Crystal & Space group & System & Functional & Remark & Result \\
\hline
potassium nitrite (KNO$_2$) & #8 & electrons & r2SCAN + spin-orbit coupling & The electrons are so heavy that they may hop rather than move in bands, which the calculation assumes & Seebeck coefficient at 900 K (doping 1e+18 per cm³) -864 μV/K; Seebeck coefficient at 900 K (doping 1e+19 per cm³) -666 μV/K; Seebeck coefficient at 900 K (doping 1e+20 per cm³) -467 μV/K; Seebeck coefficient at 900 K (doping 1e+21 per cm³) -266 μV/K \\
cubic Sr$_2$ZnMoO$_6$ & - & holes & r2SCAN + spin-orbit coupling & - & Seebeck coefficient at 900 K (doping 1e+18 per cm³) 823 μV/K; Seebeck coefficient at 900 K (doping 1e+19 per cm³) 625 μV/K; Seebeck coefficient at 900 K (doping 1e+20 per cm³) 427 μV/K; Seebeck coefficient at 900 K (doping 1e+21 per cm³) 228 μV/K \\
CsTh$_2$(PO$_4$)$_3$ & #15 & holes & HSE06 + spin-orbit coupling & - & Seebeck coefficient at 900 K (doping 1e+18 per cm³) 783 μV/K; Seebeck coefficient at 900 K (doping 1e+19 per cm³) 585 μV/K; Seebeck coefficient at 900 K (doping 1e+20 per cm³) 387 μV/K; Seebeck coefficient at 900 K (doping 1e+21 per cm³) 191 μV/K \\
molybdenum ditelluride (MoTe$_2$) & #187 & electrons & r2SCAN + spin-orbit coupling & The undoped crystal's own electrons and holes change the coefficient by 10 μV/K or more up to 10¹⁸ per cm³ at 900 K, and the second set's often at heavier doping and lower temperature too. Those values hang on the gap, and on giving electrons and holes the same relaxation time. r2SCAN usually makes a gap too narrow. HSE06 gives these bands a gap of 1.25 eV & Seebeck coefficient at 900 K (doping 1e+18 per cm³) -472 μV/K; Seebeck coefficient at 900 K (doping 1e+19 per cm³) -574 μV/K; Seebeck coefficient at 900 K (doping 1e+20 per cm³) -384 μV/K; Seebeck coefficient at 900 K (doping 1e+21 per cm³) -192 μV/K \\
TaON & C2/m & holes & r2SCAN + spin-orbit coupling & - & Seebeck coefficient at 900 K (doping 1e+18 per cm³) 800 μV/K; Seebeck coefficient at 900 K (doping 1e+19 per cm³) 602 μV/K; Seebeck coefficient at 900 K (doping 1e+20 per cm³) 403 μV/K; Seebeck coefficient at 900 K (doping 1e+21 per cm³) 204 μV/K \\
sodium octafluorotantalate (Na$_3$TaF$_8$) & #15 & electrons & r2SCAN + spin-orbit coupling & The electrons are so heavy that they may hop rather than move in bands, which the calculation assumes & Seebeck coefficient at 900 K (doping 1e+18 per cm³) -809 μV/K; Seebeck coefficient at 900 K (doping 1e+19 per cm³) -611 μV/K; Seebeck coefficient at 900 K (doping 1e+20 per cm³) -412 μV/K; Seebeck coefficient at 900 K (doping 1e+21 per cm³) -208 μV/K \\
barium strontium sulfide Ba$_2$SrS$_3$ & #71 & electrons & HSE06 + spin-orbit coupling & - & Seebeck coefficient at 900 K (doping 1e+18 per cm³) -640 μV/K; Seebeck coefficient at 900 K (doping 1e+19 per cm³) -442 μV/K; Seebeck coefficient at 900 K (doping 1e+20 per cm³) -249 μV/K; Seebeck coefficient at 900 K (doping 1e+21 per cm³) -90 μV/K \\
CaGeF$_6$ & #225 & electrons & HSE06 + spin-orbit coupling & - & Seebeck coefficient at 900 K (doping 1e+18 per cm³) -580 μV/K; Seebeck coefficient at 900 K (doping 1e+19 per cm³) -383 μV/K; Seebeck coefficient at 900 K (doping 1e+20 per cm³) -194 μV/K; Seebeck coefficient at 900 K (doping 1e+21 per cm³) -59 μV/K \\
ordered Mg$_{0.5}$Cd$_{0.5}$S & #156 & electrons & HSE06 + spin-orbit coupling & - & Seebeck coefficient at 900 K (doping 1e+18 per cm³) -446 μV/K; Seebeck coefficient at 900 K (doping 1e+19 per cm³) -253 μV/K; Seebeck coefficient at 900 K (doping 1e+20 per cm³) -95 μV/K \\
InAl2P3 & Cc & electrons & HSE06 + spin-orbit coupling & - & Seebeck coefficient at 900 K (doping 1e+18 per cm³) -616 μV/K; Seebeck coefficient at 900 K (doping 1e+19 per cm³) -419 μV/K; Seebeck coefficient at 900 K (doping 1e+20 per cm³) -231 μV/K; Seebeck coefficient at 900 K (doping 1e+21 per cm³) -84 μV/K \\
ordered Sr$_{0.75}$Ca$_{0.25}$Te & #65 & holes & r2SCAN + spin-orbit coupling & - & Seebeck coefficient at 900 K (doping 1e+18 per cm³) 610 μV/K; Seebeck coefficient at 900 K (doping 1e+19 per cm³) 413 μV/K; Seebeck coefficient at 900 K (doping 1e+20 per cm³) 223 μV/K; Seebeck coefficient at 900 K (doping 1e+21 per cm³) 78 μV/K \\
barium aluminate (BaAl$_2$O$_4$) & #182 & holes & HSE06 + spin-orbit coupling & - & Seebeck coefficient at 900 K (doping 1e+18 per cm³) 838 μV/K; Seebeck coefficient at 900 K (doping 1e+19 per cm³) 640 μV/K; Seebeck coefficient at 900 K (doping 1e+20 per cm³) 441 μV/K; Seebeck coefficient at 900 K (doping 1e+21 per cm³) 240 μV/K \\
lanthanum copper silicide LaCuSi & #194 & holes & HSE06 + spin-orbit coupling & - & Seebeck coefficient at 900 K (doping 1e+18 per cm³) -31 μV/K; Seebeck coefficient at 900 K (doping 1e+19 per cm³) -31 μV/K; Seebeck coefficient at 900 K (doping 1e+20 per cm³) -30 μV/K \\
AgBF4 & Pnma & holes & HSE06 + spin-orbit coupling & The holes are so heavy that they may hop rather than move in bands, which the calculation assumes & Seebeck coefficient at 900 K (doping 1e+18 per cm³) 908 μV/K; Seebeck coefficient at 900 K (doping 1e+19 per cm³) 710 μV/K; Seebeck coefficient at 900 K (doping 1e+20 per cm³) 512 μV/K; Seebeck coefficient at 900 K (doping 1e+21 per cm³) 313 μV/K \\
β-hafnium nitride chloride & - & electrons & r2SCAN + spin-orbit coupling & - & Seebeck coefficient at 900 K (doping 1e+18 per cm³) -692 μV/K; Seebeck coefficient at 900 K (doping 1e+19 per cm³) -493 μV/K; Seebeck coefficient at 900 K (doping 1e+20 per cm³) -295 μV/K; Seebeck coefficient at 900 K (doping 1e+21 per cm³) -102 μV/K \\
BaIn2As2 & P2/m & electrons & HSE06 + spin-orbit coupling & - & Seebeck coefficient at 900 K (doping 1e+18 per cm³) -378 μV/K; Seebeck coefficient at 900 K (doping 1e+19 per cm³) -231 μV/K; Seebeck coefficient at 900 K (doping 1e+20 per cm³) -124 μV/K \\
triclinic WO3 & P-1 & holes & HSE06 + spin-orbit coupling & - & Seebeck coefficient at 900 K (doping 1e+18 per cm³) 857 μV/K; Seebeck coefficient at 900 K (doping 1e+19 per cm³) 659 μV/K; Seebeck coefficient at 900 K (doping 1e+20 per cm³) 461 μV/K; Seebeck coefficient at 900 K (doping 1e+21 per cm³) 265 μV/K \\
lead hydroxychloride (Pb(OH)Cl) & #12 & holes & r2SCAN + spin-orbit coupling & - & Seebeck coefficient at 900 K (doping 1e+18 per cm³) 727 μV/K; Seebeck coefficient at 900 K (doping 1e+19 per cm³) 529 μV/K; Seebeck coefficient at 900 K (doping 1e+20 per cm³) 331 μV/K; Seebeck coefficient at 900 K (doping 1e+21 per cm³) 143 μV/K \\
barium tantalum vanadium oxide BaTaVO$_6$ & #143 & holes & HSE06 + spin-orbit coupling & - & Seebeck coefficient at 900 K (doping 1e+18 per cm³) 835 μV/K; Seebeck coefficient at 900 K (doping 1e+19 per cm³) 637 μV/K; Seebeck coefficient at 900 K (doping 1e+20 per cm³) 440 μV/K; Seebeck coefficient at 900 K (doping 1e+21 per cm³) 248 μV/K \\
LiAuF4 & C2/c & electrons & HSE06 + spin-orbit coupling & - & Seebeck coefficient at 900 K (doping 1e+18 per cm³) -856 μV/K; Seebeck coefficient at 900 K (doping 1e+19 per cm³) -657 μV/K; Seebeck coefficient at 900 K (doping 1e+20 per cm³) -459 μV/K; Seebeck coefficient at 900 K (doping 1e+21 per cm³) -259 μV/K \\
LaV3O9 & P21/m & electrons & HSE06 + spin-orbit coupling & - & Seebeck coefficient at 900 K (doping 1e+18 per cm³) -809 μV/K; Seebeck coefficient at 900 K (doping 1e+19 per cm³) -610 μV/K; Seebeck coefficient at 900 K (doping 1e+20 per cm³) -412 μV/K; Seebeck coefficient at 900 K (doping 1e+21 per cm³) -213 μV/K \\
chalcopyrite zinc germanium arsenide & - & holes & r2SCAN + spin-orbit coupling & The undoped crystal's own electrons and holes change the coefficient by 10 μV/K or more up to 10¹⁹ per cm³ at 900 K, and the second set's often at heavier doping and lower temperature too. Those values hang on the gap, and on giving electrons and holes the same relaxation time. r2SCAN usually makes a gap too narrow. HSE06 gives these bands a gap of 0.96 eV & Seebeck coefficient at 900 K (doping 1e+18 per cm³) 164 μV/K; Seebeck coefficient at 900 K (doping 1e+19 per cm³) 410 μV/K; Seebeck coefficient at 900 K (doping 1e+20 per cm³) 238 μV/K; Seebeck coefficient at 900 K (doping 1e+21 per cm³) 103 μV/K \\
Ta3Ru5B2 & P4/mbm & electrons & HSE06 + spin-orbit coupling & - & Seebeck coefficient at 900 K (doping 1e+18 per cm³) -10 μV/K; Seebeck coefficient at 900 K (doping 1e+19 per cm³) -10 μV/K; Seebeck coefficient at 900 K (doping 1e+20 per cm³) -10 μV/K; Seebeck coefficient at 900 K (doping 1e+21 per cm³) -6 μV/K \\
indium gallium tin fluoride InGaSnF$_6$ & #156 & electrons & r2SCAN + spin-orbit coupling & - & Seebeck coefficient at 900 K (doping 1e+18 per cm³) -649 μV/K; Seebeck coefficient at 900 K (doping 1e+19 per cm³) -452 μV/K; Seebeck coefficient at 900 K (doping 1e+20 per cm³) -264 μV/K; Seebeck coefficient at 900 K (doping 1e+21 per cm³) -121 μV/K \\